Au2SnIn (P3m1) / WC / mean Fermi speed 10.02 10⁵ m/s
L11 NiCu (R-3m) / DFT (PBE) / mean Fermi speed 3.550 10⁵ m/s
Ag (Fm-3m) / AM05 / mean Fermi speed 14.15 10⁵ m/s / isotropically averaged Drude plasma energy 9.217 eV / mean ρ0 × λ over crystal directions 8.343 10⁻¹⁶ Ω m² [observed: plasma energy = 9.1 eV (Drude, interband term separate)]
NiAs-type TiAs / r2SCAN meta-GGA (remark: doubtful) / mean Fermi speed 2.896 10⁵ m/s
L1₁-ordered PtCu, +3% uniaxial strain along [0001] / DFT (PBE) / mean Fermi speed 7.655 10⁵ m/s / ΔE vs. the undeformed cell 8.261 meV atom⁻¹